{"compound": "Cr3Si(100) [Pm-3n]/Lu2O3(100) [Ia-3] stack", "method": "r2SCAN+rVV10", "remark": "this method failed a lab check: work of separation", "work of separation [J/m2]": 2.40}